Simulation summary

As measured, RbHf2(PO4)3 (R-3c) has a density of 4.62 g/cm³ (single crystal, X-ray density, X-ray diffraction).
Task: estimate the r²SCAN result for NZP-type RbHf2(PO4)3.
Answer: energy above the hull (EAH) 0.0 meV/atom, cohesive energy E_c 6.21 eV/atom, calculated density 4.57 g/cc and ΔE_f with SOC -2.999 eV/atom

Q: What does r2SCAN+rVV10 give for monoclinic C7H16N8O4S2 [C2]?
A: The atomic volume is 9 A^3/atom.